{"compound": "NbMoSe4", "space_group": "P-6m2", "system": "Mo_Se[0] (next to 3 Mo), 24-atom cell, from the pure elements", "method": "DFT (PBE)", "remark": "doubtful: it includes the strain energy of another functional's geometry", "ΔE_f [eV]": 4.36}
{"compound": "Si4CGe3", "space_group": "Amm2", "system": "C_Si[0] (next to 2 C), 32-atom cell, from the pure elements", "method": "r2SCAN meta-GGA", "remark": "doubtful: it includes the strain energy of another functional's geometry", "ΔE_f [eV]": 3.99}
{"compound": "BiMn2O6", "space_group": "P-31m", "system": "v_O[0], O-rich", "method": "r2SCAN meta-GGA", "ΔE_f [eV]": 1.52}
{"compound": "ordered Cd0.5Zn0.5Ga2O4", "space_group": "F-43m", "system": "Zn_Ga[0], 28-atom cell, from the pure elements", "method": "MACE-MPA-0 (machine-learned potential)", "ΔE_f [eV]": 2.35}
{"compound": "NaZn13", "space_group": "Fm-3c", "system": "v_Zn[0] (12-fold site), 28-atom cell, Zn-rich", "method": "PBE+D3", "remark": "doubtful: it includes the strain energy of another functional's geometry", "ΔE_f [eV]": 0.15}
{"compound": "ordered Sn1.5Ge1.5N4", "space_group": "Pm", "system": "v_Sn[0] (site 1 of 3), 28-atom cell, from the pure elements", "method": "DFT (PBE)", "ΔE_f [eV]": 7.55}
{"compound": "Ho3ScN4", "space_group": "Pm-3m", "system": "v_N[0] (next to 6 Ho), 32-atom cell, from the pure elements", "method": "r2SCAN meta-GGA", "remark": "not the ground state; doubtful: it includes the strain energy of another functional's geometry", "ΔE_f [eV]": 9.00}
{"compound": "AlB2-type YB2", "space_group": "P6/mmm", "system": "neutral B vacancy, 24-atom cell, Y-rich", "method": "DFT (PBEsol)", "remark": "doubtful: it includes the strain energy of another functional's geometry", "ΔE_f [eV]": 1.29}
{"compound": "ordered Mg0.25Zn0.75S0.5Se0.5", "space_group": "P3m1", "system": "v_Se[0] (next to 3 Mg and 1 Zn), 32-atom cell, from the pure elements", "method": "PET-OMat-S (machine-learned potential)", "ΔE_f [eV]": 3.45}
{"compound": "Sc4In2AlN7", "space_group": "R3m", "system": "v_In[0] (site 2 of 2), 42-atom cell, from the pure elements", "method": "SevenNet-l3i5 (machine-learned potential)", "ΔE_f [eV]": 2.26}
{"compound": "WS2 (tungsten disulfide)", "system": "v_W[0] in a sheet, 36-atom cell, S-rich", "method": "DFT (PBE)", "ΔE_f [eV]": 4.03}
{"compound": "Si5C3", "space_group": "P-43m", "system": "neutral C vacancy, 32-atom cell, C-rich", "method": "r2SCAN meta-GGA", "ΔE_f [eV]": -0.23}
{"compound": "NbWS3Te", "space_group": "P3m1", "system": "neutral S vacancy (site 3 of 3), 24-atom cell, from the pure elements", "method": "PBE+D3(BJ)", "ΔE_f [eV]": 3.80}
{"compound": "TiCrC2", "space_group": "R-3m", "system": "Ti_Cr[0], 28-atom cell, from the pure elements", "method": "DFT-LDA", "remark": "doubtful: it includes the strain energy of another functional's geometry", "ΔE_f [eV]": -1.87}
{"compound": "CoAl7", "space_group": "P-6m2", "system": "Co_Al[0] (site 4 of 4), 32-atom cell, Al-rich", "method": "MACE-MPA-0 (machine-learned potential)", "ΔE_f [eV]": 0.23}
{"compound": "Sb2STe2", "space_group": "P3m1", "system": "v_Te[0] (site 2 of 6), 45-atom cell, from the pure elements", "method": "r2SCAN meta-GGA", "remark": "doubtful: it includes the strain energy of another functional's geometry", "ΔE_f [eV]": 1.18}
{"compound": "GeP (germanium phosphide)", "system": "v_P[0] (site 3 of 3) in a sheet, 36-atom cell, Ge-rich", "method": "PET-MAD-S 1.6 (machine-learned potential)", "ΔE_f [eV]": 1.94}
{"compound": "BPS4 (boron thiophosphate)", "space_group": "I222", "system": "v_P[0], under +2.4% of biaxial strain in the (001) plane, 36-atom cell, from the pure elements", "method": "rev-vdW-DF2", "ΔE_f [eV]": 2.72}
{"compound": "ordered Ge2.5Si0.5N4", "space_group": "F-43m", "system": "v_N[0] (next to 3 Ge and 1 Si), 28-atom cell, from the pure elements", "method": "MACE-MPA-0 (machine-learned potential)", "ΔE_f [eV]": 3.03}
{"compound": "monoclinic LaTaO4", "space_group": "P21/c", "system": "neutral Ta vacancy, 24-atom cell, from the pure elements", "method": "DFT-LDA", "remark": "doubtful: it includes the strain energy of another functional's geometry", "ΔE_f [eV]": 14.40}
{"compound": "beta-magnesium chloride", "system": "v_Mg[0], under +1% of biaxial strain in the (0001) plane, 72-atom cell, Mg-rich", "method": "rVV10", "ΔE_f [eV]": 7.85}
{"compound": "SrAg2Si2", "space_group": "I4/mmm", "system": "neutral Si vacancy, 25-atom cell, from the pure elements", "method": "DFT (PBE)", "remark": "doubtful: it includes the strain energy of another functional's geometry", "ΔE_f [eV]": 1.47}
{"compound": "MoN (molybdenum mononitride)", "space_group": "P6_3/mmc", "system": "v_Mo[0] (site 2 of 2), 32-atom cell, Mo-rich", "method": "DFT-LDA", "remark": "doubtful: it includes the strain energy of another functional's geometry", "ΔE_f [eV]": 0.62}
{"compound": "ZrNbCN", "space_group": "P4/mmm", "system": "v_C[0], 32-atom cell, from the pure elements", "method": "DFT (PBEsol)", "ΔE_f [eV]": 0.24}
{"compound": "ordered In0.5GaAl0.5S3", "space_group": "R3", "system": "Li_i[0], 30-atom cell, from the pure elements", "method": "DFT (PBE)", "remark": "doubtful: it includes the strain energy of another functional's geometry", "ΔE_f [eV]": -0.76}
{"compound": "CsInMoWO8", "space_group": "P3m1", "system": "Cs_i[0], 36-atom cell, from the pure elements", "method": "r2SCAN+rVV10", "remark": "doubtful: it includes the strain energy of another functional's geometry", "ΔE_f [eV]": -0.88}
{"compound": "CdZn5O6", "space_group": "P3m1", "system": "neutral Zn interstitial, 36-atom cell, from the pure elements", "method": "MACE-MPA-0 (machine-learned potential)", "ΔE_f [eV]": 1.67}
{"compound": "Ta2NbN3", "space_group": "P-6", "system": "v_Nb[0], 36-atom cell, from the pure elements", "method": "MACE-MPA-0 (machine-learned potential)", "ΔE_f [eV]": 2.47}
{"compound": "Ti2SiGe", "space_group": "C2/m", "system": "neutral Ti vacancy, 28-atom cell, from the pure elements", "method": "r2SCAN meta-GGA", "remark": "doubtful: the cell's symmetry or starting geometry may have kept it from a lower structure", "ΔE_f [eV]": 1.93}
{"compound": "TiSnS3Se", "space_group": "P3m1", "system": "Ti_Sn[0], under +1.6% of biaxial strain in the (0001) plane, 24-atom cell, from the pure elements", "method": "PBE+D3(BJ)", "ΔE_f [eV]": -2.02}
{"compound": "WTiC2", "space_group": "R-3m", "system": "v_W[0], 28-atom cell, from the pure elements", "method": "DFT (PBE)", "ΔE_f [eV]": 3.11}
{"compound": "NbVN2", "space_group": "Pmm2", "system": "O_i[0], 32-atom cell, from the pure elements", "method": "DFT (PBE)", "ΔE_f [eV]": 2.92}